Formula & Space group & Method & Result \\
\hline
Pd6Ga2P & P-62m & r²SCAN & mean Bader charge (Pd) -0.21 e; mean Bader charge (Ga) 0.61 e; mean Bader charge (P) 0.02 e \\
CePd3As2 & C2/m & r²SCAN & mean Bader charge (Ce) 1.63 e; mean Bader charge (Pd) -0.28 e; mean Bader charge (As) -0.39 e \\